Computed values

When BaAl<sub>2</sub>(P<sub>2</sub>O<sub>7</sub>)<sub>2</sub> (space group P-1) is calculated with DFT (r2SCAN), the constant-volume heat capacity at 50 K is 38 J/(mol K), the constant-volume heat capacity at 100 K is 111 J/(mol K), the constant-volume heat capacity at 200 K is 239 J/(mol K), the constant-volume heat capacity at 298 K is 323 J/(mol K), the constant-volume heat capacity at 600 K is 443 J/(mol K) and the constant-volume heat capacity at 1000 K is 489 J/(mol K). We ran DFT (r2SCAN) on zinc-blende SnC (space group F-43m) and found that its α<sub>V</sub>/3 (300 K) is 4.097 ppm/°C, its mean Gruneisen parameter ⟨γ⟩ (300 K) is 0.889, its constant-pressure heat capacity at room temperature is 36.78 J/(mol K) and its absolute entropy at 298.15 K is 39.56 J/(mol K). When LuPd<sub>2</sub>Ga<sub>2</sub> (space group I4/mmm) (at the lattice parameters of LuPd<sub>2</sub>Si<sub>2</sub>) is calculated with PBEsol+DMFT, the Sommerfeld coefficient γ is 6.705 mJ/(mol K²). We ran DFT (r2SCAN) on La<sub>2</sub>CoRuSi<sub>2</sub> (space group P-4m2) and found that its energy above the convex hull is 8 meV atom⁻¹, its cohesive energy of the solid is 5.44 eV per atom, its DOS at E<sub>F</sub> is 0.37 per eV per atom, its unrenormalised electronic heat capacity coefficient is 5.28 mJ/(mol K²) and its density is 6.59 g/cm³. We ran DFT (r2SCAN) on Sc<sub>2</sub>CBi (space group P6<sub>3</sub>/mmc) and found that its energy above the convex hull is 0.0 meV atom⁻¹, its cohesive energy of the solid is 5.27 eV per atom, its DOS at E<sub>F</sub> is 0.28 per eV per atom, its unrenormalised electronic heat capacity coefficient is 2.60 mJ/(mol K²), its density is 6.86 g/cm³ and its ΔH<sub>f</sub> (incl. SOC) is -0.767 eV per atom. When Ti<sub>5</sub>Ge<sub>3</sub> (space group P6<sub>3</sub>/mcm) is calculated with DFT (r2SCAN), the vibrational contribution to the entropy at 50 K is 9.6 J/(mol K), the vibrational contribution to the entropy at 100 K is 52.0 J/(mol K), the vibrational contribution to the entropy at 200 K is 144.0 J/(mol K), the vibrational contribution to the entropy at 298 K is 212.8 J/(mol K), the vibrational contribution to the entropy at 600 K is 344.8 J/(mol K) and the vibrational contribution to the entropy at 1000 K is 445.6 J/(mol K). When Ba2PdNiSb2 (space group P-6m2) is calculated with PBEsol+DMFT, the Sommerfeld coefficient γ is 37.626 mJ/(mol K²). When monoclinic cupric fluoride (CuF2) is calculated with DFT (r2SCAN), the constant-volume heat capacity at 50 K is 12.3 J/(mol K), the constant-volume heat capacity at 100 K is 31.5 J/(mol K), the constant-volume heat capacity at 200 K is 54.0 J/(mol K), the constant-volume heat capacity at 298 K is 63.6 J/(mol K), the constant-volume heat capacity at 600 K is 71.7 J/(mol K) and the constant-volume heat capacity at 1000 K is 73.5 J/(mol K). Measurements on CuF2 (P21/c) find a heat capacity of 65.6 J/(mol K) (monoclinic, 298 K). When K<sub>3</sub>Ag<sub>2</sub>F<sub>7</sub> (space group Ccce) is calculated with DFT (r2SCAN), the energy above the convex hull is 15 meV atom⁻¹, the cohesive energy of the solid is 3.39 eV per atom, the DOS at E<sub>F</sub> is 0.23 per eV per atom, the unrenormalised electronic heat capacity coefficient is 6.5 mJ/(mol K²) and the density is 3.82 g/cm³. We ran DFT (r2SCAN) on Sr<sub>3</sub>Pd<sub>2</sub>Al (space group P2<sub>1</sub>/c) and found that its energy above the convex hull is 70 meV atom⁻¹, its cohesive energy of the solid is 3.37 eV per atom, its DOS at E<sub>F</sub> is 0.61 per eV per atom, its unrenormalised electronic heat capacity coefficient is 8.64 mJ/(mol K²) and its density is 4.84 g/cm³. When PuVBr<sub>6</sub> (space group C2/m) is calculated with r²SCAN+U+rVV10, the energy above the convex hull is 73 meV atom⁻¹, the DOS at E<sub>F</sub> is 0.31 per eV per atom, the unrenormalised electronic heat capacity coefficient is 5.92 mJ/(mol K²), the density is 5.28 g/cm³ and the ΔH<sub>f</sub> (incl. SOC) is -1.414 eV per atom. We ran PBEsol+DMFT on Co<sub>5</sub>PdCu<sub>2</sub>O<sub>2</sub> (space group I4/mmm) and found that its Sommerfeld coefficient γ is 279.0 mJ/(mol K²).